Calculated properties

Ba₃Sc₂Cr₂As₂O₅ (I4/mmm, no. 139), (100) biaxial strain, ε = -3%; DFT (PBEsol); magnetic moment per atom 0.0 μB/atom
K₃MoN₃ (Cmcm, no. 63); SCAN; magnetic moment per atom 0.0 μB/atom
Ag5Cu3HP4O16 (C2/c); r²SCAN+U; magnetic moment per atom 0.0 μB/atom
CsKCo₂Cl₈ (P-1, no. 2); r²SCAN+U+rVV10; magnetic moment per atom 0.0 μB/atom
Ba₆SnO₂ (C2/m, no. 12); r²SCAN+rVV10 (remark: the magnetic order is undecided); magnetic moment per atom 0.2 μB/atom
CaZrO₃ (R-3c, no. 167); r²SCAN+rVV10; magnetic moment per atom 0.0 μB/atom
Co2Pd16Ge9 (Amm2); DFT (r2SCAN) (remark: the magnetic order is undecided); magnetic moment per atom 0.1 μB/atom
CeRuGeH₂ (Cmcm, no. 63); DFT (r2SCAN); magnetic moment per atom 0.2 μB/atom
Ni₂WMoSe₄Cl₄ (P-6m2, no. 187); r²SCAN+rVV10 (remark: the magnetic order is undecided); magnetic moment per atom 0.3 μB/atom
LaZnSiSb (Imm2, no. 44); r²SCAN+rVV10; magnetic moment per atom 0.0 μB/atom
LaCoH₄ (Cmcm, no. 63); DFT (r2SCAN); magnetic moment per atom 0.0 μB/atom
Zr3Ru2OsB3 (P2/m); DFT (r2SCAN); magnetic moment per atom 0.0 μB/atom